DFT results

With r2SCAN+rVV10, we obtain for InSn2Te4 (I-42d) (remark: metallic, and in good metals electrons carry most of the heat) a bulk over shear modulus of 1.67, a longitudinal sound speed of 2.93 km/s, a transverse sound speed of 1.69 km/s, a mean sound speed of 1.88 km/s, a Debye temperature of 173 K and a minimum lattice thermal conductivity of 0.34 W/(m K).

With DFT-r2SCAN, we obtain for Sr3PbF8 (I4/mmm) (at 300 K) a lattice thermal conductivity of 3.3 W/(m K), an isotopically pure lattice thermal conductivity of 3.3 W/(m K), a lattice thermal conductivity in 100 nm grains of 2.4 W/(m K), a lattice thermal diffusivity of 1.4 mm²/s, an isochoric heat capacity of 2.31 MJ/(m³ K) and a heat capacity weighted anharmonic linewidth percent of frequency of 3.9.

Calculations on Rb2NaRhBr6 (P-3m1) with r2SCAN+rVV10 yield a nearest neighbours (Rh–Br) of 2.51 Å, a nearest neighbours (Na–Br) of 2.84 Å and a nearest neighbours (Rb–Br) of 3.54 Å.

Calculations on V3Fe4Ga (R-3m) with DFT-r2SCAN yield a states at the Fermi level of 0.85 per eV per atom.

With r2SCAN+U, we obtain for Na2CoGaO4 (R-3m) an electrons per atom (filled shells, Co 3d) of 7.2, a band centre from the valence band top (filled shells, Co 3d) of -1.80 eV, an electrons per atom (filled shells, Ga 4s) of 0.5, a band centre from the valence band top (filled shells, Ga 4s) of -5.70 eV, an electrons per atom (filled shells, Ga 4p) of 0.7 and a band centre from the valence band top (filled shells, Ga 4p) of -3.68 eV.

Calculations on half-Heusler yttrium platinum antimonide with DFT-r2SCAN yield an electronic permittivity of 17.9, an ionic permittivity of 1.45, a refractive index of 4.23, a birefringence of 0.000, a reflectance below the gap of 0.381 and an electronic polarisability of 14.5 Å³ per formula unit.

Calculations on the (114) surface of AgIn3P2Te2 (P-4m2) (ending in In over PTe) with r2SCAN+rVV10 yield a surface energy of 0.57 J/m².

Calculations on interstitial H in Hf7ZrO16 (P-1) with DD-RSH-CAM yield a transition level above valence band (+1/-1) of 4.74 eV and a transition level below conduction band (+1/-1) of 1.96 eV.

With r2SCAN+U and HSE06, we obtain for Mg2VWO6 (P1) a largest longitudinal e of 0.83 C/m², a largest longitudinal d of 3.9 pC/N, a largest shear d of 6.3 pC/N, a size of hydrostatic d of 0.9 pC/N, a largest longitudinal g of 21.1 mV m/N and a largest thickness coupling k2 of 1.2 %.

With DFT-r2SCAN, we obtain for GaBPAs (R3m) a formation energy of -0.20 eV per atom.

Calculations on HfNbCSe (P-6m2) with PET-OMAD-S (machine-learned potential) yield a shear modulus (Hill average) of 102.2 GPa, a Young's modulus (Hill average) of 256.0 GPa, an elastic constant C11 of 283.4 GPa, an elastic constant C12 of 97.00 GPa, an elastic constant C13 of 123.6 GPa and an elastic constant C33 of 295.3 GPa.

With DFT-r2SCAN, we obtain for MgTiNi2Sn2 (R3m) a field gradient Vzz (Mg) of -0.08 ×10²¹ V/m², a field gradient's asymmetry (Mg) of 0.00, a quadrupole coupling size (Mg) of 0.396 MHz, a highest NQR line (Mg) of 0.119 MHz, a field gradient Vzz (Ti) of 0.69 ×10²¹ V/m² and a field gradient's asymmetry (Ti) of 0.00.

With DFT-HSE06, we obtain for CsMoBr4 (P2_1/c) a calculated band gap of 3.32 eV.

With DFT-r2SCAN, we obtain for double hexagonal close-packed Ce (P63/mmc) an absorption of a small sphere in water (400 to 700 nm) of 6.9 μm²/μm³ and an absorption of a small sphere in water (700 to 1350 nm) of 2.4 μm²/μm³.

Calculations on NbPtSe3Te (Cm) with HSE06+D3(BJ) yield a calculated band gap of 0.00 eV.

Calculations on N(O) in Sr3GeO5 (P4/ncc) (site 16g at 0.08 0.66 0.4) with r2SCAN with HSE06 band edges yield a zero phonon line (electron capture at charge 0) of 3.15 eV, a relaxation energy (electron capture at charge 0) of 1.10 eV, a mean phonon energy (electron capture at charge 0) of 52 meV, a lower bound on the Huang Rhys factor (electron capture at charge 0) of 21.2 and an emission peak if radiative (electron capture at charge 0) of 2.05 eV.